Simulation summary

| formula | symmetry | case | theory | *OH adsorption energy ΔE from r2SCAN [eV] | *OOH adsorption energy ΔE from r2SCAN [eV] | ΔE_ad(OH) − ΔE_ad(OOH) from DFT with r²SCAN [eV] |
|---|---|---|---|---|---|---|
| MgPt2Ga2 (01-11) | P-3m1, no. 164 | slab: large | r²SCAN | -0.27 | 3.11 | -3.375 |